DFT results

L12 LaSn₃ | DFT (PBEsol) | unit cell volume (Z = 1) 106.0 Å³
matlockite-type BiOBr | rev-vdW-DF2 | unit cell volume 127.1 Å³ | number of formula units Z 2 | volume per atom 21.19 Å³